First-principles data

1. ordered Ba0.5Ca0.5Cu2O3 [#11]: SevenNet-l3i5 (machine-learned potential) formation energy per atom -1.31 eV per atom
2. Cs3F2Br [P-3m1]: HSE12+SOC calculated direct band gap 5.616 eV
3. CeS [Fm-3m]: GGA-PBE stiffness matrix element C33 220 GPa, stiffness matrix element C44 29.9 GPa, stiffness matrix element C66 29.9 GPa
4. Ba4TiRu3O12 [#166], (01-12) face, terminated by BaO over BaO, from the bulk band edges: r²SCAN E_vac − E_VBM 2.31 eV
5. RhLi7 [#225]: PBEsol+DMFT max. long-lived d moment (PM state) 0.039 Bohr magnetons, instantaneous d-shell moment (maximum over sites) 0.987 Bohr magnetons, quasiparticle mass enhancement 1.043
6. SiB3 [Imma], Si vacancy, site 8h at 0 0.15 0.0: r2SCAN with HSE06 band edges (remark: further charges may be stable) ZPL (h⁺ capture at q = -1) 1.52 eV, lattice reorganization energy λ (h⁺ capture, initial q = -1) 0.28 eV, mean phonon energy ħω for hole capture at q = -1 70 meV, Huang–Rhys factor S (lower bound, hole capture, q = -1) 4.1, classical energy barrier for hole capture by multiphonon emission at charge -1 1.33 eV, luminescence band maximum for radiative capture of a hole by the defect with charge -1 1.23 eV
7. In4HfO8 [#12]: GGA-PBEsol B0 122 GPa
8. Mg6ZrO8 [#225], zirconium-on-magnesium antisite defect: r2SCAN with HSE06 band edges (remark: The perfect crystal gains by a distortion that a defect or a carrier set off in another calculation, so it is probably unstable at 0 K, and these numbers are for the undistorted form) (2-/1-) defect level above the top of the valence band 6.17 eV